Calculated properties

- trigonal ordered Mg0.125Cd0.25Zn0.625Te in P3m1: DFT (PBEsol) energy of formation -0.43 eV/atom
- monoclinic La2Ru2Zn in C2/c: DFT (r2SCAN) energy of formation -0.28 eV/atom
- tetragonal ordered YZn0.5Mg0.5 in P4/mmm: DFT (r2SCAN) energy of formation -0.26 eV/atom
- orthorhombic Ru3PdAl4 in Pmmm: DFT (r2SCAN) energy of formation -0.83 eV/atom
- monoclinic Rb2Ra2SO2 in C2/m: DFT (LDA) energy of formation -1.88 eV/atom
- tetragonal NbRuPtGa in I-4m2: DFT (r2SCAN) energy of formation -0.58 eV/atom
- orthorhombic Sr3NiCu2 in Cmcm: DFT (PBEsol) energy of formation -0.01 eV/atom
- hexagonal HfRuSi in P-6m2: optB88-vdW energy of formation -0.63 eV/atom
- monoclinic AgSi2Sb2As in Cc: DFT (r2SCAN) energy of formation 0.15 eV/atom
- monoclinic LaCu2As2O4Te2 in C2/m: DFT (r2SCAN) energy of formation -1.38 eV/atom
- Ca6SnGeO2 in Pmma, 2 + 2 superlattice: vdW-DF-cx (remark: doubtful: it includes the strain energy of another functional's geometry) energy of formation -1.84 eV/atom
- trigonal Co2Zr2TaN5 in P-3m1: DFT (r2SCAN) energy of formation -1.00 eV/atom
- orthorhombic YPdAg in Cmcm: DFT (r2SCAN) energy of formation -0.64 eV/atom
- rhombohedral Rb3LuCl6 in R-3: r2SCAN+D4 (remark: doubtful: it includes the strain energy of another functional's geometry) energy of formation -2.46 eV/atom
- tetragonal YPaO4 in I41/amd: DFT (r2SCAN) energy of formation -4.02 eV/atom
- tetragonal Cr2As in P4/nmm: r2SCAN+rVV10 energy of formation -0.20 eV/atom
- orthorhombic Sr5In2P6 in Pbam: r2SCAN+rVV10 energy of formation -1.10 eV/atom
- trigonal RbMgIrCl6 in P312: DFT (PBEsol) energy of formation -1.35 eV/atom
- monoclinic MgZn2Ga8 in C2/m: DFT (r2SCAN) energy of formation 0.06 eV/atom
- Zr2As2SeS in Imm2: DFT (r2SCAN) energy of formation -1.33 eV/atom
- Sr4AuZn3 in Pmm2: DFT (r2SCAN) energy of formation -0.36 eV/atom
- monoclinic RbGaP in C2/m: rMS-RPBEl (remark: doubtful: it includes the strain energy of another functional's geometry) energy of formation -0.33 eV/atom
- TaWN2 in Cmc21: DFT (r2SCAN) energy of formation -0.76 eV/atom
- cubic Mg4Te3O in P-43m: OFR2 energy of formation -1.18 eV/atom